DFT results

## triclinic AlGaSSeTe [#1]
DFT (PBEsol) results
unit cell volume: 260.4 Å³
number of formula units Z: 2

## Fe2MnAl [I4/mmm]
r2SCAN meta-GGA results
unit cell volume: 101.2 Å³
number of formula units Z: 2
volume per atom: 12.65 Å³

## cubic Cu<sub>4</sub>InSn [#216]
DFT (PBEsol) results
unit cell volume: 355.6 Å³
number of atoms in the cell: 24

## CsCo2Te2 [Cmmm]
r2SCAN meta-GGA results
unit cell volume: 558.4 Å³
number of formula units Z: 4

## rhombohedral AgCs<sub>3</sub>Rb<sub>2</sub>Sb<sub>2</sub> [#166]
r2SCAN meta-GGA results
unit cell volume (hexagonal axes): 1054 Å³
number of atoms in the cell: 24
volume per atom: 43.93 Å³

## monoclinic CdMgO<sub>5</sub>Zn<sub>3</sub> [#8]
DFT (PBEsol) results
unit cell volume: 252.1 Å³
number of formula units Z: 2
volume per atom: 12.61 Å³

## hexagonal Ba<sub>2</sub>Ge<sub>3</sub>Pd [#191]
r2SCAN meta-GGA results
unit cell volume (Z = 2): 326.3 Å³
volume per atom: 27.19 Å³

## orthorhombic Cu<sub>3</sub>Ga<sub>8</sub>Mg<sub>3</sub> [#71]
r2SCAN meta-GGA results
unit cell volume: 456.1 Å³
number of atoms in the cell: 28

## orthorhombic CuPtRh<sub>2</sub> [#65]
HSE06 hybrid DFT results
unit cell volume: 109.3 Å³
number of formula units Z: 2

## CSe [P213]
vdW-DF-C09 results
unit cell volume (8 atoms): 169.9 Å³

## triclinic Ca<sub>4</sub>NaNbO<sub>25</sub>Si<sub>5</sub>Ti<sub>4</sub> [#1]
r²SCAN+U results
unit cell volume (80 atoms): 932.8 Å³

## trigonal AgAl<sub>3</sub>Co [#156]
EAM (force field) results
unit cell volume (Z = 1): 84.62 Å³

## rhombohedral CdFe<sub>4</sub>O<sub>12</sub>V<sub>2</sub> [#160]
HSE06 hybrid DFT results
unit cell volume (hexagonal axes): 693.1 Å³
number of atoms in the cell: 57

## tetragonal ordered BeSe<sub>0.4</sub>Te<sub>0.6</sub> [#119]
GFN1-xTB (tight binding) results
unit cell volume: 394.5 Å³
number of atoms in the cell: 20

## TiWCo6Al4 [Pmmm]
DFT (PBEsol) results
unit cell volume (Z = 1): 142.8 Å³

## cubic Ba<sub>2</sub>CaFeO<sub>6</sub> [#225]
DFT (PBEsol) results
unit cell volume (40 atoms): 543.8 Å³